Crystal & Symmetry & Method & Result \\
\hline
VTi$_{2}$SiC$_{4}$ & P3m1 & WC & unit cell volume 95.35 Å³; number of formula units Z 1 \\
Zn$_{5}$SSe$_{2}$Te$_{2}$ & Cm & PET-OMat-S (machine-learned potential) & volume of the unit cell 502.5 Å³; number of atoms in the cell 20; volume per atom 25.13 Å³ \\
G-La2Si2O7 & P21/c & r2SCAN meta-GGA & volume of the unit cell 631.4 Å³; number of atoms in the cell 44 \\
SiGe$_{5}$P$_{8}$ & Pm & PET-OMAD-S (machine-learned potential) & unit cell volume 314.5 Å³; number of atoms in the cell 14 \\